{"compound": "Al2CS", "space_group": "R-3m, no. 166", "method": "r²SCAN", "calculated least direct gap [eV]": 3.53}
{"compound": "InPb2Na2Br7", "space_group": "Imm2, no. 44", "method": "HSE06", "calculated least direct gap [eV]": 2.67, "calculated band gap with spin-orbit coupling [eV]": 1.70, "calculated least direct gap with spin-orbit coupling [eV]": 1.70}